Formula	Symmetry	Functional	Result
BCu₂Pt₆	Fm-3m	DFT (r2SCAN)	electrons per atom (filled shells, Pt 5d) 9.0; band centre from the Fermi level (filled shells, Pt 5d) -3.35 eV; electrons per atom (filled shells, Cu 3d) 9.8; band centre from the Fermi level (filled shells, Cu 3d) -1.87 eV; electrons per atom (filled shells, B 2p) 2.5; band centre from the Fermi level (filled shells, B 2p) -6.03 eV
AuCs₃K₂Sb₂	R-3m	r2SCAN+rVV10	electrons per atom (filled shells, Sb 5s) 1.8; band centre from the valence band top (filled shells, Sb 5s) -7.98 eV; electrons per atom (filled shells, Sb 5p) 4.6; band centre from the valence band top (filled shells, Sb 5p) -0.81 eV
AuZr₂	I4/mmm	DFT (r2SCAN)	electrons per atom (filled shells, Zr 4d) 3.1; band centre from the Fermi level (filled shells, Zr 4d) -1.77 eV; electrons per atom (filled shells, Au 5d) 9.5; band centre from the Fermi level (filled shells, Au 5d) -5.33 eV
Mg₃Sc₁₃	Amm2	DFT (r2SCAN)	electrons per atom (filled shells, Sc 3d) 1.9; band centre from the Fermi level (filled shells, Sc 3d) -0.89 eV
RbNaBeCl4	P21/m	r2SCAN+rVV10	electrons per atom (filled shells, Rb 4p) 6.0; band centre from the valence band top (filled shells, Rb 4p) -8.57 eV; electrons per atom (filled shells, Cl 3p) 5.5; band centre from the valence band top (filled shells, Cl 3p) -1.32 eV
As₂CuLaPd	I-4m2	DFT (r2SCAN)	electrons per atom (filled shells, La 5d) 2.1; electrons per atom (filled shells, La 4f) 0.2; band centre from the Fermi level (filled shells, La 4f) -1.85 eV; electrons per atom (filled shells, Pd 4d) 9.2; band centre from the Fermi level (filled shells, Pd 4d) -3.60 eV; electrons per atom (filled shells, Cu 3d) 9.7
CeNdGeCl2	P3m1	r2SCAN+rVV10	electrons per atom (filled shells, Ce 5d) 1.8; band centre from the valence band top (filled shells, Ce 5d) -2.86 eV; electrons per atom (filled shells, Ce 4f) 1.2; band centre from the valence band top (filled shells, Ce 4f) -0.11 eV; electrons per atom (filled shells, Nd 5d) 1.8; band centre from the valence band top (filled shells, Nd 5d) -2.68 eV
CoGeRh	P4/nmm	DFT (r2SCAN)	electrons per atom (filled shells, Co 3d) 7.8; band centre from the Fermi level (filled shells, Co 3d) -2.58 eV; electrons per atom (filled shells, Rh 4d) 8.4; band centre from the Fermi level (filled shells, Rh 4d) -2.55 eV; electrons per atom (filled shells, Ge 4s) 1.4; band centre from the Fermi level (filled shells, Ge 4s) -9.85 eV
CrS₂Se₄V₂	P3m1	r2SCAN+rVV10	electrons per atom (filled shells, S 3p) 4.4; band centre from the Fermi level (filled shells, S 3p) -3.26 eV